LaNiGa2Ge in Imm2 was studied in DFT-r2SCAN, where its E_hull equals 84 meV per atom, its E_coh equals 4.24 eV atom⁻¹, its N(EF) equals 0.26 per eV per atom, its band value of the electronic specific heat coefficient equals 3.10 mJ/(mol K²) and its density ρ equals 7.38 g/cc. Ca6Cu2Sn in Immm was studied in DFT-r2SCAN, where its E_hull equals 47 meV per atom, its E_coh equals 2.88 eV atom⁻¹, its N(EF) equals 0.50 per eV per atom, its band value of the electronic specific heat coefficient equals 10.53 mJ/(mol K²), its density ρ equals 3.05 g/cc and its formation energy with SOC equals -0.265 eV atom⁻¹. Mg2Pd3Sn in R-3m was studied in DFT-r2SCAN, where its E_hull equals 150 meV per atom, its E_coh equals 3.71 eV atom⁻¹, its N(EF) equals 0.20 per eV per atom, its band value of the electronic specific heat coefficient equals 2.82 mJ/(mol K²), its density ρ equals 7.44 g/cc and its formation energy with SOC equals -0.542 eV atom⁻¹. Within r2SCAN+rVV10, VTe3 in P21/m is found to have an E_hull of 135 meV per atom, an E_coh of 3.39 eV atom⁻¹, a N(EF) of 0.44 per eV per atom, a band value of the electronic specific heat coefficient of 4.16 mJ/(mol K²), a density ρ of 6.45 g/cc and a formation energy with SOC of -0.273 eV atom⁻¹. InHfTe2 in R3m was studied in r2SCAN+rVV10, where its E_hull equals 109 meV per atom, its E_coh equals 4.21 eV atom⁻¹, its N(EF) equals 0.45 per eV per atom, its band value of the electronic specific heat coefficient equals 4.28 mJ/(mol K²), its density ρ equals 7.80 g/cc and its formation energy with SOC equals -0.618 eV atom⁻¹. Pt2CdSi in Pmmn was studied in DFT-r2SCAN, where its E_hull equals 0.0 meV per atom, its E_coh equals 4.91 eV atom⁻¹, its N(EF) equals 0.27 per eV per atom, its band value of the electronic specific heat coefficient equals 2.60 mJ/(mol K²), its density ρ equals 12.56 g/cc and its formation energy with SOC equals -0.600 eV atom⁻¹. La6As3SeS2 in C2/m was studied in r2SCAN+rVV10, where its E_hull equals 5 meV per atom, its E_coh equals 5.77 eV atom⁻¹, its N(EF) equals 0.38 per eV per atom, its band value of the electronic specific heat coefficient equals 10.8 mJ/(mol K²) and its density ρ equals 5.97 g/cc. Ta4AlC2As in P-6m2 was studied in DFT-r2SCAN, where its E_hull equals 92 meV per atom, its E_coh equals 7.28 eV atom⁻¹, its N(EF) equals 0.32 per eV per atom, its band value of the electronic specific heat coefficient equals 6.08 mJ/(mol K²), its density ρ equals 12.34 g/cc and its formation energy with SOC equals -0.587 eV atom⁻¹. Within r2SCAN+rVV10, Ac2C2I in C2/c is found to have an E_hull of 0.0 meV per atom, an E_coh of 5.71 eV atom⁻¹, a N(EF) of 0.34 per eV per atom, a band value of the electronic specific heat coefficient of 4.00 mJ/(mol K²), a density ρ of 7.72 g/cc and a formation energy with SOC of -0.784 eV atom⁻¹. Within DFT-r2SCAN, EuNiOSe in P4/nmm is found to have an E_hull of 26 meV per atom, an E_coh of 4.87 eV atom⁻¹, a N(EF) of 0.80 per eV per atom, a band value of the electronic specific heat coefficient of 7.48 mJ/(mol K²) and a density ρ of 7.43 g/cc. CrPd6Zn in P4/mmm was studied in DFT-r2SCAN, where its E_hull equals 14 meV per atom, its E_coh equals 3.94 eV atom⁻¹, its N(EF) equals 0.98 per eV per atom, its band value of the electronic specific heat coefficient equals 18.48 mJ/(mol K²) and its density ρ equals 10.74 g/cc. Within DFT-r2SCAN, Ti3Pd4Au2 in P-1 is found to have an E_hull of 58 meV per atom, an E_coh of 4.73 eV atom⁻¹, a N(EF) of 0.52 per eV per atom, a band value of the electronic specific heat coefficient of 11.07 mJ/(mol K²), a density ρ of 11.38 g/cc and a formation energy with SOC of -0.596 eV atom⁻¹. Within DFT-r2SCAN, Nb14MoAl in P4/mmm is found to have an E_hull of 33 meV per atom, an E_coh of 6.26 eV atom⁻¹, a N(EF) of 1.11 per eV per atom, a band value of the electronic specific heat coefficient of 41.8 mJ/(mol K²) and a density ρ of 8.33 g/cc. AgSeCl in C2/m was studied in r2SCAN+rVV10, where its E_hull equals 65 meV per atom, its E_coh equals 2.78 eV atom⁻¹, its N(EF) equals 0.24 per eV per atom, its band value of the electronic specific heat coefficient equals 1.71 mJ/(mol K²) and its density ρ equals 5.31 g/cc. Within DFT-r2SCAN, Au5As in P4/mmm is found to have an E_hull of 136 meV per atom, an E_coh of 3.21 eV atom⁻¹, a N(EF) of 0.29 per eV per atom, a band value of the electronic specific heat coefficient of 4.08 mJ/(mol K²), a density ρ of 16.41 g/cc and a formation energy with SOC of 0.127 eV atom⁻¹. Within DFT-r2SCAN, Zr2Ir6B in P4/mmm is found to have an E_hull of 93 meV per atom, an E_coh of 7.50 eV atom⁻¹, a N(EF) of 0.37 per eV per atom, a band value of the electronic specific heat coefficient of 7.92 mJ/(mol K²), a density ρ of 16.85 g/cc and a formation energy with SOC of -0.767 eV atom⁻¹. Within DFT-r2SCAN, Ta2WRh in P4/mmm is found to have an E_hull of 50 meV per atom, an E_coh of 7.61 eV atom⁻¹, a N(EF) of 0.67 per eV per atom, a band value of the electronic specific heat coefficient of 6.32 mJ/(mol K²), a density ρ of 16.49 g/cc and a formation energy with SOC of -0.282 eV atom⁻¹. Fe5NiRh6 in Cmmm was studied in DFT-r2SCAN, where its E_hull equals 0.0 meV per atom, its E_coh equals 5.25 eV atom⁻¹, its N(EF) equals 0.54 per eV per atom, its band value of the electronic specific heat coefficient equals 15.2 mJ/(mol K²) and its density ρ equals 9.95 g/cc. CaAu6Al3 in P1 was studied in DFT-r2SCAN, where its E_hull equals 84 meV per atom, its E_coh equals 3.80 eV atom⁻¹, its N(EF) equals 0.34 per eV per atom, its band value of the electronic specific heat coefficient equals 8.0 mJ/(mol K²), its density ρ equals 11.25 g/cc and its formation energy with SOC equals -0.474 eV atom⁻¹. Within DFT-r2SCAN, Sc3Ga5 in Pnma is found to have an E_hull of 0.0 meV per atom, an E_coh of 3.94 eV atom⁻¹, a N(EF) of 0.46 per eV per atom, a band value of the electronic specific heat coefficient of 8.72 mJ/(mol K²) and a density ρ of 5.56 g/cc. La8As4P3S in R-3m was studied in r2SCAN+rVV10, where its E_hull equals 4 meV per atom, its E_coh equals 5.67 eV atom⁻¹, its N(EF) equals 0.18 per eV per atom, its band value of the electronic specific heat coefficient equals 6.7 mJ/(mol K²) and its density ρ equals 5.65 g/cc. Within r2SCAN+rVV10, CaLa2Se3 in P-3m1 is found to have an E_hull of 22 meV per atom, an E_coh of 5.40 eV atom⁻¹, a N(EF) of 0.39 per eV per atom, a band value of the electronic specific heat coefficient of 5.52 mJ/(mol K²) and a density ρ of 5.60 g/cc. Mg6Sb2N in Fm-3m was studied in DFT-r2SCAN, where its E_hull equals 112 meV per atom, its E_coh equals 2.69 eV atom⁻¹, its N(EF) equals 0.50 per eV per atom, its band value of the electronic specific heat coefficient equals 10.62 mJ/(mol K²), its density ρ equals 3.84 g/cc and its formation energy with SOC equals -0.451 eV atom⁻¹. Within DFT-r2SCAN, Sc3Mg2Ag3 in Immm is found to have an E_hull of 26 meV per atom, an E_coh of 3.20 eV atom⁻¹, a N(EF) of 0.65 per eV per atom, a band value of the electronic specific heat coefficient of 12.24 mJ/(mol K²) and a density ρ of 5.13 g/cc.